Computed values

Formula & Symmetry & Method & Remark & Result \\
\hline
HfTiSn2O8 & P3m1 & PBE & - & cell volume 342.9 Å³; number of formula units Z 1 \\
MgAs2O6 & Cmmm & MACE-MPA-0 (machine-learned potential) & - & unit-cell volume 365.9 Å³; number of formula units Z 4 \\
FeCo2PdN & P4/mmm & SevenNet-0 (machine-learned potential) & - & unit-cell volume 53.69 Å³; number of atoms in the cell 5; volume per atom 10.74 Å³ \\
CdZnTe2 & Cm & PBEsol & - & cell volume V 496.5 Å³; number of formula units Z 4 \\
ScB4N5 & Imm2 & GFN1-xTB (tight binding) & doubtful: it relaxed to a cell whose proportions differ from the given one's by over 8% & cell volume (Z = 2) 132.2 Å³; volume per atom 6.609 Å³ \\
Ge2AsTe3 & Immm & r2SCAN+rVV10 & - & unit cell volume 307.1 Å³; number of formula units Z 2 \\
CdZnSSe & Pmn21 & Stillinger-Weber (force field) & - & cell volume V (8 atoms) 190.3 Å³ \\
W2Mo13 & P-1 & r²SCAN & - & unit-cell volume (15 atoms) 235.0 Å³; volume per atom 15.67 Å³ \\
In (indium metal) & I4/mmm & PET-OMAD-S (machine-learned potential) & doubtful & unit cell volume 51.19 Å³; number of atoms in the cell 2 \\
Ta3Te2 & P4/nmm & r2SCAN+rVV10 & - & unit-cell volume (Z = 2) 224.9 Å³ \\
Cs2AsGeH & P21/m & r2SCAN+rVV10 & - & volume of the unit cell (Z = 2) 308.0 Å³; volume per atom 30.80 Å³ \\
Ti2NbRh3 & P4/mmm & HSE06 & - & unit-cell volume 89.22 Å³; number of formula units Z 1 \\
Nb3Ge & P42/n & r²SCAN & - & volume of the conventional unit cell (32 atoms) 560.0 Å³ \\
Ga2Al2PAs3 & P-4m2 & GFN1-xTB (tight binding) & - & volume of the conventional unit cell (8 atoms) 180.8 Å³; volume per atom 22.60 Å³ \\
CsCrF6 & R3m & r2SCAN+U & - & unit cell volume (hexagonal axes) 541.7 Å³; number of atoms in the cell 24 \\
Sc2GaN3 & Cm & PET-OMAD-S (machine-learned potential) & - & cell volume V 299.7 Å³; number of formula units Z 4 \\
Zr3Os2Cd2 & I4/mmm & r²SCAN & - & volume of the conventional unit cell (14 atoms) 270.8 Å³; volume per atom 19.34 Å³ \\
SnGeSi2O8 & Cmm2 & r²SCAN & - & volume of the unit cell 220.8 Å³; number of atoms in the cell 24; volume per atom 9.201 Å³ \\
GeSi2O6 & C222 & PBE & - & cell volume V 267.6 Å³; number of formula units Z 2 \\
Li3NbO4 (trilithium niobate) & I4/mmm & PET-OMat-S (machine-learned potential) & - & unit cell volume (16 atoms) 148.0 Å³ \\
PbLaBi3Si3O13 & P63 & r²SCAN & - & unit cell volume (42 atoms) 598.1 Å³; volume per atom 14.24 Å³ \\
Y2GaAlN4 & Cm & PBEsol & - & volume of the conventional unit cell 229.5 Å³; number of atoms in the cell 16 \\
LuBiO4 & C2/c & HSE06 & - & volume of the conventional unit cell (24 atoms) 304.9 Å³ \\
Mg6S5Te & P3m1 & PBEsol & - & unit cell volume 288.7 Å³; number of atoms in the cell 12 \\